r²SCAN run on Cu₂AgAsS₄ in C2 finished: cell volume = 312.1 Å³, number of atoms in the cell = 16, volume per atom = 19.51 Å³
r²SCAN run on Ca₆ZrO₈ in Fmmm finished: volume of the unit cell = 849.0 Å³, number of formula units Z = 4
r²SCAN run on pyrite-type platinum diphosphide in Pa3̄ finished: unit cell volume (12 atoms) = 187.7 Å³
SevenNet-l3i5 (machine-learned potential) run on TiNbC₂ in R3̄m finished: unit cell volume (hexagonal axes) = 129.8 Å³, number of atoms in the cell = 12